First-principles data

Ca1 Ga1 Hf1 Ir1 (#216); r²SCAN; cell volume V 282.2 Å³; number of atoms in the cell 16
Ca2 Mg1 O6 W1 (#14); r²SCAN+D3(BJ)-ATM; conventional cell volume (Z = 2) 229.3 Å³
KNaPo (P4/nmm); PET-MAD-S 1.6 (machine-learned potential); volume of the unit cell 220.1 Å³; number of formula units Z 2
Li3LuAs2 (P-3m1); vdW-DF2; unit cell volume 108.4 Å³; number of formula units Z 1; volume per atom 18.07 Å³
Ag2 In4 Mg5 (#55); r²SCAN; volume of the unit cell (Z = 2) 467.5 Å³; volume per atom 21.25 Å³
As2 C2 Hf1 Zr3 (#156); r²SCAN; volume of the unit cell 130.7 Å³; number of formula units Z 1
Ca1 Rh2 (#227); r²SCAN+rVV10; cell volume 417.4 Å³; number of atoms in the cell 24
Cd1 Ge5 Se4 Te2 (#25); DFT-LDA; cell volume V 278.1 Å³; number of atoms in the cell 12; volume per atom 23.17 Å³
As2 Ba2 Zn1 (#72); r²SCAN; unit cell volume (20 atoms) 614.8 Å³
As2 O9 Pb2 Ti1 (#15); HSE; unit-cell volume (Z = 4) 754.3 Å³; volume per atom 13.47 Å³
AlAsO4 (I41md); r²SCAN; unit cell volume 215.0 Å³; number of atoms in the cell 24; volume per atom 8.960 Å³
B1 C3 Li2 (#69); GGA-PBE; unit cell volume (Z = 8) 344.6 Å³
Ir1 Pd1 (#70); r²SCAN+SOC; unit cell volume (Z = 8) 231.1 Å³
Sr2RhAl (R3m); MS-PBEl; unit-cell volume (hexagonal axes) 406.0 Å³; number of atoms in the cell 12
Dy1 O6 Pb2 Ta1 (#44); r²SCAN; unit cell volume (Z = 4) 630.8 Å³
Ba11 O33 Sb6 Zr5 (#160); r²SCAN; volume of the conventional unit cell (hexagonal axes) 2501 Å³; number of atoms in the cell 165
Al1 As1 In3 Sb3 (#6); GGA-PBE; volume of the unit cell 263.3 Å³; number of formula units Z 1; volume per atom 32.92 Å³
LuRuO4 (Pca21); r²SCAN; conventional cell volume 278.6 Å³; number of formula units Z 4
Ag2 Au1 S4 Sn1 (#121); r²SCAN; cell volume V 378.2 Å³; number of formula units Z 2
Ge2 Hg1 Mg1 P4 (#82); MS-PBEl; volume of the unit cell 358.3 Å³; number of formula units Z 2; volume per atom 22.40 Å³
Pt1 Sc1 Zn1 (#63); r²SCAN+rVV10; unit cell volume (Z = 4) 202.9 Å³
Al1 Mo1 Nb4 Sn1 Ti1 (#25); r²SCAN; cell volume V 139.8 Å³; number of atoms in the cell 8
F6 Ge1 Li1 Rb1 (#149); SevenNet-l3i5 (machine-learned potential); unit cell volume (9 atoms) 145.8 Å³
MnB4 (P21/c); GGA-PBE; cell volume V 144.4 Å³; number of atoms in the cell 20
F6 Ir1 Na1 Pb1 (#149); r²SCAN; unit cell volume (Z = 1) 140.1 Å³
Au1 Hf6 Sn1 (#200); N12; cell volume V (Z = 1) 162.0 Å³; volume per atom 20.26 Å³
Ga3 Pd1 Sc2 (#156); PET-MAD-S 1.6 (machine-learned potential); cell volume 108.0 Å³; number of atoms in the cell 6
antifluorite Mg$_{2}$Ge; PET-OMAD-S (machine-learned potential); unit-cell volume (12 atoms) 257.1 Å³; volume per atom 21.43 Å³
In1 N2 P2 Y3 (#123); SevenNet-0 (machine-learned potential); volume of the conventional unit cell (8 atoms) 153.7 Å³; volume per atom 19.22 Å³
Na3TaTe4 (I-43m); r²SCAN+rVV10; volume of the conventional unit cell (16 atoms) 505.0 Å³
Ba2 O6 Ta1 Zr1 (#225); MACE-MPA-0 (machine-learned potential); cell volume V (40 atoms) 590.5 Å³
Hf1 O3 Zn1 (#161); r²SCAN; conventional cell volume (hexagonal axes, Z = 6) 346.2 Å³